[r2SCAN meta-GGA] SrY₂PtO₆ (P2₁/c, no. 14): electron DOS mass mde = 3.3 m_0, Nc at room temperature = 1.5e+20 cm^-3, energy distance from the lowest conduction band to the next = 0.00 eV, effective hole mass = 2.9 m_0, mdh* = 3.0 m_0, effective valence band density of states (300 K) = 1.3e+20 cm^-3
[r2SCAN+rVV10] Tl2Hg2PdCl8 (C2/m): electron DOS mass mde = 7.4 m_0, Nc at room temperature = 5e+20 cm^-3, energy distance from the lowest conduction band to the next = 0.91 eV, effective hole mass = 3.0 m_0, mdh* = 4.5 m_0, effective valence band density of states (300 K) = 2.4e+20 cm^-3
[r2SCAN meta-GGA] Sr₂GaOsO₆ (Fm3̄m, no. 225): electron DOS mass mde = 2.5 m_0, Nc at room temperature = 1e+20 cm^-3, spacing of the two lowest conduction bands in the spin channel of the CBM = 0.42 eV, effective hole mass = 1.6 m_0, mdh* = 2.9 m_0, effective valence band density of states (300 K) = 1.2e+20 cm^-3
[r2SCAN+rVV10] C9H13NO4 (Cc): electron DOS mass mde = 7.2 m_0, Nc at room temperature = 4.8e+20 cm^-3, energy distance from the lowest conduction band to the next = 0.00 eV, effective hole mass = 7.8 m_0, mdh* = 11 m_0, effective valence band density of states (300 K) = 9.3e+20 cm^-3
[r2SCAN meta-GGA] ordered Hg₀.₅Zn₀.₅S (Pna2₁, no. 33): electron DOS mass mde = 0.13 m_0, Nc at room temperature = 1.1e+18 cm^-3, energy distance from the lowest conduction band to the next = 1.15 eV, effective hole mass = 1.0 m_0, mdh* = 1.5 m_0, effective valence band density of states (300 K) = 4.4e+19 cm^-3
[r2SCAN+rVV10] C₆H₈O₄Zn (P2/c, no. 13): electron DOS mass mde = 3.8 m_0, Nc at room temperature = 1.9e+20 cm^-3, energy distance from the lowest conduction band to the next = 0.00 eV, effective hole mass = 5.9 m_0, mdh* = 4.7 m_0, effective valence band density of states (300 K) = 2.6e+20 cm^-3
[r2SCAN+rVV10] C₁₃H₁₀O₅ (P1̄, no. 2): electron DOS mass mde = 14 m_0, Nc at room temperature = 1.4e+21 cm^-3, energy distance from the lowest conduction band to the next = 0.00 eV, effective hole mass = 11 m_0, mdh* = 13 m_0, effective valence band density of states (300 K) = 1.2e+21 cm^-3
[r2SCAN+rVV10] C₂₆H₂₆S₂ (P1̄, no. 2): electron DOS mass mde = 6.4 m_0, Nc at room temperature = 4.1e+20 cm^-3, energy distance from the lowest conduction band to the next = 0.83 eV, effective hole mass = 2.7 m_0, mdh* = 3.6 m_0, effective valence band density of states (300 K) = 1.7e+20 cm^-3
[r2SCAN+rVV10] LiTlSrBr₄ (P2₁/m, no. 11): electron DOS mass mde = 1.9 m_0, Nc at room temperature = 6.4e+19 cm^-3, energy distance from the lowest conduction band to the next = 0.00 eV, effective hole mass = 1.9 m_0, mdh* = 4.0 m_0, effective valence band density of states (300 K) = 2e+20 cm^-3
[r2SCAN+rVV10] BiOS (I4/mmm, no. 139): electron DOS mass mde = 0.56 m_0, Nc at room temperature = 1e+19 cm^-3, energy distance from the lowest conduction band to the next = 1.44 eV, effective hole mass = 0.49 m_0, mdh* = 4.0 m_0, effective valence band density of states (300 K) = 2e+20 cm^-3
[r2SCAN meta-GGA] LaAcO2Se (I4mm): electron DOS mass mde = 0.81 m_0, Nc at room temperature = 1.8e+19 cm^-3, energy distance from the lowest conduction band to the next = 0.27 eV, effective hole mass = 0.86 m_0, mdh* = 3.7 m_0, effective valence band density of states (300 K) = 1.8e+20 cm^-3
[r2SCAN+rVV10] BaYBr₅ (C2/c, no. 15): electron DOS mass mde = 3.9 m_0, Nc at room temperature = 1.9e+20 cm^-3, energy distance from the lowest conduction band to the next = 0.09 eV, effective hole mass = 3.8 m_0, mdh* = 8.1 m_0, effective valence band density of states (300 K) = 5.8e+20 cm^-3
[r2SCAN meta-GGA] Ra₂Rh₃O₈ (P1̄, no. 2): electron DOS mass mde = 4.4 m_0, Nc at room temperature = 2.3e+20 cm^-3, spacing of the two lowest conduction bands in the spin channel of the CBM = 0.04 eV, effective hole mass = 4.3 m_0, mdh* = 7.0 m_0, effective valence band density of states (300 K) = 4.6e+20 cm^-3
[r2SCAN+rVV10] Al(SeH)Se (Pma2): electron DOS mass mde = 2.0 m_0, Nc at room temperature = 7.2e+19 cm^-3, energy distance from the lowest conduction band to the next = 0.00 eV, effective hole mass = 1.0 m_0, mdh* = 2.0 m_0, effective valence band density of states (300 K) = 6.9e+19 cm^-3
[r2SCAN meta-GGA] Zn₂MoO₄(SeO₃) (P2₁, no. 4): electron DOS mass mde = 3.9 m_0, Nc at room temperature = 1.9e+20 cm^-3, energy distance from the lowest conduction band to the next = 0.00 eV, effective hole mass = 5.1 m_0, mdh* = 7.0 m_0, effective valence band density of states (300 K) = 4.7e+20 cm^-3
[r2SCAN+rVV10] HgMnSe₂ (P3m1, no. 156): electron DOS mass mde = 3.2 m_0, Nc at room temperature = 1.4e+20 cm^-3, spacing of the two lowest conduction bands in the spin channel of the CBM = 0.46 eV, effective hole mass = 0.94 m_0, mdh* = 2.1 m_0, effective valence band density of states (300 K) = 7.7e+19 cm^-3
[r2SCAN meta-GGA] ScGaS₂ (P6₃/mmc, no. 194): electron DOS mass mde = 3.3 m_0, Nc at room temperature = 1.5e+20 cm^-3, energy distance from the lowest conduction band to the next = 0.00 eV, effective hole mass = 0.27 m_0, mdh* = 0.28 m_0, effective valence band density of states (300 K) = 3.8e+18 cm^-3
[r2SCAN+U] PbCo2SbO6 (R3): electron DOS mass mde = 11 m_0, Nc at room temperature = 9.1e+20 cm^-3, spacing of the two lowest conduction bands in the spin channel of the CBM = 0.00 eV, effective hole mass = 13 m_0, mdh* = 10 m_0, effective valence band density of states (300 K) = 8.4e+20 cm^-3
[r2SCAN+U] NaBiCoF₆ (P3̄1c, no. 163): electron DOS mass mde = 28 m_0, Nc at room temperature = 3.7e+21 cm^-3, spacing of the two lowest conduction bands in the spin channel of the CBM = 0.00 eV, effective hole mass = 22 m_0, mdh* = 15 m_0, effective valence band density of states (300 K) = 1.5e+21 cm^-3
[r2SCAN meta-GGA] La₂Ta₂O₇F₂ (C2/m, no. 12): electron DOS mass mde = 3.6 m_0, Nc at room temperature = 1.7e+20 cm^-3, energy distance from the lowest conduction band to the next = 0.32 eV, effective hole mass = 2.5 m_0, mdh* = 5.9 m_0, effective valence band density of states (300 K) = 3.6e+20 cm^-3
[r2SCAN meta-GGA] Cu₂(PO₄)F (C2/c, no. 15): electron DOS mass mde = 11 m_0, Nc at room temperature = 9.6e+20 cm^-3, spacing of the two lowest conduction bands in the spin channel of the CBM = 0.07 eV, effective hole mass = 18 m_0, mdh* = 15 m_0, effective valence band density of states (300 K) = 1.4e+21 cm^-3
[r2SCAN+rVV10] C10H16N10OS2 (P-1): electron DOS mass mde = 5.0 m_0, Nc at room temperature = 2.8e+20 cm^-3, energy distance from the lowest conduction band to the next = 0.00 eV, effective hole mass = 14 m_0, mdh* = 8.5 m_0, effective valence band density of states (300 K) = 6.2e+20 cm^-3
[r2SCAN+U+rVV10] Tl2MnF5·H2O (Cmcm): electron DOS mass mde = 4.7 m_0, Nc at room temperature = 2.6e+20 cm^-3, spacing of the two lowest conduction bands in the spin channel of the CBM = 2.01 eV, effective hole mass = 2.9 m_0, mdh* = 10 m_0, effective valence band density of states (300 K) = 8.2e+20 cm^-3
[r2SCAN meta-GGA] SrBeZr₂N₄ (Cmcm, no. 63): electron DOS mass mde = 0.42 m_0, Nc at room temperature = 7e+18 cm^-3, energy distance from the lowest conduction band to the next = 0.57 eV, effective hole mass = 0.95 m_0, mdh* = 1.4 m_0, effective valence band density of states (300 K) = 4.3e+19 cm^-3
[r2SCAN meta-GGA] NaAgSe (P4/nmm, no. 129): electron DOS mass mde = 0.13 m_0, Nc at room temperature = 1.1e+18 cm^-3, energy distance from the lowest conduction band to the next = 2.95 eV, effective hole mass = 0.67 m_0, mdh* = 2.0 m_0, effective valence band density of states (300 K) = 6.9e+19 cm^-3
[r2SCAN+rVV10] KLiPbCl₆ (P312, no. 149): electron DOS mass mde = 1.0 m_0, Nc at room temperature = 2.7e+19 cm^-3, effective hole mass = 8.6 m_0, mdh* = 19 m_0, effective valence band density of states (300 K) = 2.1e+21 cm^-3, energy spacing of the two uppermost valence bands = 0.00 eV
[r2SCAN+rVV10] AlB12H12 (P-1): electron DOS mass mde = 5.4 m_0, Nc at room temperature = 3.2e+20 cm^-3, spacing of the two lowest conduction bands in the spin channel of the CBM = 0.00 eV, effective hole mass = 9.1 m_0, mdh* = 7.7 m_0, effective valence band density of states (300 K) = 5.3e+20 cm^-3
[r2SCAN+rVV10] SrAu₂S₂ (I4₁/amd, no. 141): electron DOS mass mde = 0.79 m_0, Nc at room temperature = 1.8e+19 cm^-3, energy distance from the lowest conduction band to the next = 0.00 eV, effective hole mass = 0.63 m_0, mdh* = 1.2 m_0, effective valence band density of states (300 K) = 3.4e+19 cm^-3
[r2SCAN meta-GGA] BaRuO₅ (R3̄c, no. 167): electron DOS mass mde = 4.4 m_0, Nc at room temperature = 2.3e+20 cm^-3, energy distance from the lowest conduction band to the next = 0.00 eV, effective hole mass = 4.1 m_0, mdh* = 12 m_0, effective valence band density of states (300 K) = 9.9e+20 cm^-3
[r2SCAN meta-GGA] BaSiO₃ (barium metasilicate) (P2₁/c, no. 14): electron DOS mass mde = 0.44 m_0, Nc at room temperature = 7.3e+18 cm^-3, energy distance from the lowest conduction band to the next = 0.28 eV, effective hole mass = 14 m_0, mdh* = 11 m_0, effective valence band density of states (300 K) = 9.8e+20 cm^-3
[r2SCAN meta-GGA] CaZn₃O₄ (Cm, no. 8): electron DOS mass mde = 0.26 m_0, Nc at room temperature = 3.3e+18 cm^-3, energy distance from the lowest conduction band to the next = 4.00 eV, effective hole mass = 3.2 m_0, mdh* = 7.0 m_0, effective valence band density of states (300 K) = 4.7e+20 cm^-3
[r2SCAN+rVV10] RbTlIrCl₆ (P312, no. 149): electron DOS mass mde = 14 m_0, Nc at room temperature = 1.2e+21 cm^-3, spacing of the two lowest conduction bands in the spin channel of the CBM = 1.78 eV, effective hole mass = 44 m_0, mdh* = 19 m_0, effective valence band density of states (300 K) = 2.1e+21 cm^-3